Bi2Li in P4/mmm, No. 123, temperature: 300; PET-OMAD, anharmonic (SCPH), at 300 K (on a structure that the potential relaxed and DFT didn't); equilibrium volume at 300 K (SCPH, MLIP) 27.06 Å^3/atom; vibrational entropy at 300 K from SCPH with a machine-learning potential 141.3 J/(mol K)
SnK2SeO6 in Fm-3m, No. 225, temperature: 300; PET-OMat, anharmonic (SCPH), at 300 K, on a structure that the potential relaxed and DFT didn't; equilibrium volume at 300 K (SCPH, MLIP) 12.84 Å^3/atom; vibrational entropy at 300 K from SCPH with a machine-learning potential 245 J/(mol K)